HSE06 run on KAg2PS4 (space group I-42m) finished: calculated least direct gap = 2.80 eV
r2SCAN run on Mn3CrSe4 (space group Pmn21) finished: calculated least direct gap = 0.32 eV
r2SCAN run on MgScAlO4 (space group R3m) finished: calculated least direct gap = 5.14 eV
HSE06 run on ordered Cs0.5Rb0.5Br3 (space group R-3m) finished: calculated least direct gap = 3.25 eV
HSE06 run on RbAuSnPo3 (space group P4cc) finished: calculated least direct gap = 1.13 eV
HSE06 run on CaAl2O4 (space group C2/c) finished: calculated least direct gap = 6.37 eV
PBE run on LiBiF6 (space group R-3) finished: calculated least direct gap = 2.78 eV
HSE06 run on Rb2HfF6 (space group P-3m1) finished: calculated least direct gap = 9.30 eV, density = 4.72 g/cm³
HSE06 run on Li4GeO4 (space group C2) finished: calculated least direct gap = 6.09 eV
HSEsol run on LuCu2ScS4 (space group P2/m) finished: calculated least direct gap = 2.42 eV, density = 5.28 g/cm³, energy above competing phases = -2 meV/atom
HSE06 run on Li2ZrF6 (space group C2/c) finished: calculated least direct gap = 7.96 eV
PBE run on B2O3 (space group Pna21) finished: calculated least direct gap = 6.19 eV
r2SCAN run on TiPN3 (space group C2/c), no spin finished: calculated least direct gap = 1.68 eV
r2SCAN run on BaV2OF6 (space group Cc) finished: calculated least direct gap = 0.69 eV
HSE06 run on CsHTe (space group P4/nmm) finished: calculated least direct gap = 2.69 eV
r2SCAN+rVV10 run on K2OsBr6 (space group I4/mmm) finished: calculated least direct gap = 0.40 eV
HSE06 run on TaBr4 (space group C2/m) finished: calculated least direct gap = 1.89 eV, calculated band gap with spin-orbit coupling = 1.83 eV
HSE06 run on Al2O2(O2) (space group C2/m) finished: calculated least direct gap = 6.86 eV, density = 3.49 g/cm³
HSE06 run on BaThO3 (space group Pnma) finished: calculated least direct gap = 5.54 eV
HSE06 run on Na3Ti2O2(PO4)2F (space group Fmm2) finished: calculated least direct gap = 5.66 eV
r2SCAN+rVV10 run on CsRbCl2 (space group Pmma) finished: calculated least direct gap = 5.93 eV
r2SCAN run on NaLaS2 (space group Cmmm) finished: calculated least direct gap = 2.07 eV
r2SCAN run on Rb2CoH5 (space group Fmm2) finished: calculated least direct gap = 0.99 eV
r2SCAN+U run on HgCo3O6 (space group C2/m) finished: calculated least direct gap = 1.51 eV